| crystal | symmetry | theory | result |
|---|---|---|---|
| Sb₃O₄F | Cc | r²SCAN+rVV10 | hole mass (along c) 2.9 m_e; hole mass (along b) 5.4 m_e |
| C27H27NO4 | P1 | r²SCAN+rVV10 | hole mass (at 2° from [1−10]) 2.4 m_e; hole mass (at 12° from c) 24 m_e |
| Na₃SmEr₂Te₆ | C2/m | r²SCAN+rVV10 | hole mass (along a) 0.37 m_e; hole mass (along b) 0.37 m_e; hole mass (normal to the ab plane) 2.4 m_e |
| Fr₃Li₂F₅ | Fmm2 | r²SCAN | hole mass (along a) 0.73 m_e; hole mass (along c) 3.2 m_e |
| FrPt₂S₃ | R-3m | r²SCAN+rVV10 | hole mass (in the ab plane) 1.7 m_e; hole mass (along c) 3.5 m_e |
| LiAgCu2Cl4 | I-42m | r²SCAN | hole mass (in the ab plane) 2.7 m_e; hole mass (along c) 6.1 m_e |
| Cs₂RbGe₂Cl₇ | C2/m | r²SCAN+rVV10 | hole mass (along a) 0.25 m_e; hole mass (along b) 0.26 m_e; hole mass (normal to the ab plane) 14 m_e |
| MnSnVCl₆ | P-31c | r²SCAN+U+rVV10 | hole mass (in the ab plane) 9.5 m_e; hole mass (along c) 37 m_e |
| Sr₂ZrVO₆ | P-1 | r²SCAN+U | hole mass (at 19° from b) 14 m_e; hole mass (at 16° from c) 27 m_e; hole mass (at 15° from the normal to the bc plane) 44 m_e |
| CaCoP₄O₁₂ | C2/c | r²SCAN+U | hole mass (at 2° from c) 38 m_e; hole mass (along b) 39 m_e |
| FrFeCr₂O₈ | P-3 | r²SCAN+U | hole mass (in the ab plane) 5.8 m_e; hole mass (along c) 13 m_e |
| Ca2AlF8 | C2/m | r²SCAN | hole mass (at 3° from c) 14 m_e; hole mass (along b) 16 m_e; hole mass (at 3° from the normal to the bc plane) 31 m_e |
| MgTi₁₁O₂₀ | Cm | r²SCAN+U | hole mass (along a) 3.0 m_e; hole mass (along b) 46 m_e |
| LiTlTiF₆ | P312 | r²SCAN | hole mass (in the ab plane) 2.5 m_e; hole mass (along c) 0.84 m_e |
| Cd₅OS₄ | I-4m2 | r²SCAN | hole mass (in the ab plane) 1.3 m_e; hole mass (along c) 2.8 m_e |
| Ba₂GdMoO₆ | C2/m | r²SCAN+U | hole mass (at 15° from the normal to the ab plane) 1.7 m_e; hole mass (at 15° from a) 15 m_e; hole mass (along b) 16 m_e |
| Zn₂Fe₃CrO₈ | R-3m | r²SCAN+U | hole mass (in the ab plane) 3.0 m_e; hole mass (along c) 3.0 m_e |
| Ca2HgBr6 | C2/m | r²SCAN+rVV10 | hole mass (at 16° from c) 1.1 m_e; hole mass (at 16° from the normal to the bc plane) 1.9 m_e; hole mass (along b) 2.0 m_e |
| SrCa₂BiP | P4/mmm | r²SCAN+rVV10 | hole mass (in the ab plane) 0.29 m_e; hole mass (along c) 0.31 m_e |
| C₁₃H₁₁CdCl₂NO₅ | P2₁ | r²SCAN+rVV10 | hole mass (along b) 11 m_e; hole mass (at 4° from c) 12 m_e; hole mass (at 4° from the normal to the bc plane) 29 m_e |
| C₁₈H₁₃NO₂ | P-1 | r²SCAN+rVV10 | hole mass (at 13° from a) 4.2 m_e; hole mass (at 15° from the normal to the ac plane) 5.0 m_e; hole mass (at 9° from c) 18 m_e |
| Rb₂Cu(SO₄)₂·6H₂O | P2₁/c | r²SCAN | hole mass (along b) 41 m_e |
| CsErS₂ | R-3m | r²SCAN+rVV10 | hole mass (in the ab plane) 0.65 m_e; hole mass (along c) 4.9 m_e |
| HfTeSe4 | C2/m | r²SCAN+rVV10 | hole mass (at 5° from c) 0.12 m_e; hole mass (along b) 0.34 m_e; hole mass (at 5° from the normal to the bc plane) 0.63 m_e |
| Ba₂TiO₃(TeO₃) | R3 | r²SCAN | hole mass (in the ab plane) 0.91 m_e; hole mass (along c) 0.86 m_e |
| Na6NiO4 | Cc | r²SCAN+U | hole mass (at 14° from the normal to the bc plane) 3.6 m_e; hole mass (along b) 15 m_e; hole mass (at 14° from c) 32 m_e |
| Ca₄Al₂Si₂O₁₁ | C2 | r²SCAN | hole mass (along b) 1.6 m_e; hole mass (along a) 2.0 m_e |
| GeI2 | P63mc | r²SCAN+rVV10 | hole mass (in the ab plane) 1.8 m_e; hole mass (along c) 1.3 m_e |
| Ca₂MgSnCl₈ | P2/m | r²SCAN+rVV10 | hole mass (at 6° from [101]) 9.2 m_e; hole mass (across that direction) 0.72 m_e |
| FrMnMo₂O₈ | C2/m | r²SCAN+U | hole mass (at 4° from the normal to the bc plane) 8.9 m_e; hole mass (along b) 26 m_e; hole mass (at 4° from c) 44 m_e |
| Zn(H₂PO₄)₂·2H₂O | P2₁/c | r²SCAN+rVV10 | hole mass (along b) 2.7 m_e; hole mass (at 15° from c) 3.9 m_e; hole mass (at 15° from the normal to the bc plane) 20 m_e |
| Cd(C₂H₆OS)₂(SCN)₂ | P-1 | r²SCAN+rVV10 | hole mass (at 12° from the normal to the ab plane) 2.6 m_e; hole mass (at 19° from [110]) 5.2 m_e; hole mass (at 3° from [1−10]) 10 m_e |